First-principles data

AgCuO₂ in No. 47
functional: DFT-r2SCAN
theoretical VBM–CBM gap: 0.00 eV

LaAg2O4 in I41/a, +0.75% biaxial strain in the (001) plane
functional: DFT-r2SCAN
theoretical VBM–CBM gap: 0.00 eV

Ti₄O₅ in No. 87
functional: r2SCAN+rVV10
theoretical VBM–CBM gap: 0.00 eV

Pb3O4 in P42/mbc
functional: G0W0 with spin-orbit coupling
theoretical VBM–CBM gap: 2.46 eV
lab value: band gap = 2.25 eV (red lead)

Zr6Bi2Sb in P-62m
functional: DFT-r2SCAN
theoretical VBM–CBM gap: 0.00 eV

In₄NP₂As in No. 160, at p = 4 GPa
functional: v2-sregTM
theoretical VBM–CBM gap: 0.00 eV

NiInGa₂ in No. 63
functional: DFT-r2SCAN
theoretical VBM–CBM gap: 0.00 eV

Ba₂CaCu₃F₁₄ in No. 15
functional: DFT-r2SCAN
theoretical VBM–CBM gap: 0.46 eV